Calculated properties

| Compound | Symmetry | System | Method | Frequency ω at which the normalized cumulative κ_L reaches 50% [cm⁻¹] | Frequency ω at which the normalized cumulative κ_L reaches 90% [cm⁻¹] |
|---|---|---|---|---|---|
| MnSc2SnO6 | R3 | at 300 K | r2SCAN+U | 67 | 157 |